Calculated properties

GAM run on BGa5InSb7 (space group R3m) finished: unit cell volume (hexagonal axes, Z = 3) = 1282 Å³
DFT-PBEsol run on ordered Hf0.75Ti0.25O2 (space group Amm2) finished: unit-cell volume (24 atoms) = 253.0 Å³
DFT-PBEsol run on FeKLu2O6 (space group R-3) finished: volume of the conventional unit cell (hexagonal axes, 30 atoms) = 406.4 Å³
r2SCAN-L run on Cu3AsSe2S2 (space group Cmm2) finished: cell volume (Z = 2) = 322.3 Å³
r2SCAN+rVV10 run on BaI5SbSr3 (space group P2/m) finished: volume of the unit cell = 903.8 Å³, number of formula units Z = 2
PET-OMat-S (machine-learned potential) run on Ga5Ru6Sn (space group Cmmm) finished: conventional cell volume = 346.4 Å³, number of atoms in the cell = 24
hybrid DFT (HSE06) run on Co2GeIrSi2 (space group P4mm) finished: volume of the unit cell = 70.15 Å³, number of atoms in the cell = 6, volume per atom = 11.69 Å³
r2SCAN+rVV10 run on tetragonal F4PbSn finished: unit cell volume = 187.4 Å³, number of atoms in the cell = 12
r2SCAN+SOC run on N3Ta2Ti (space group Cm) finished: volume of the conventional unit cell = 125.0 Å³, number of atoms in the cell = 12
DFT-PBEsol run on Cu2GaO4Sc (space group P-3m1) finished: volume of the conventional unit cell = 93.74 Å³, number of atoms in the cell = 8, volume per atom = 11.72 Å³
DFT-PBEsol run on Cu3CoPtNi (space group P4mm) finished: volume of the unit cell (6 atoms) = 70.98 Å³
HISS run on H3KPt (space group P6_3/mmc) finished: unit cell volume = 151.2 Å³, number of atoms in the cell = 10, volume per atom = 15.12 Å³
DFT (r2SCAN) run on Ho2O10Yb7 (space group Cmcm) finished: cell volume V (Z = 4) = 1040 Å³
DFT-PBEsol run on AlCsMo2O8 (space group P-3m1) finished: unit cell volume = 215.0 Å³, number of atoms in the cell = 12
DFT-PBEsol run on InLiPtSn (space group F-43m) finished: volume of the conventional unit cell (Z = 4) = 284.8 Å³
DFT-PBEsol run on ordered Ge0.2Si0.8C (space group R3m) finished: unit-cell volume (hexagonal axes, 30 atoms) = 329.8 Å³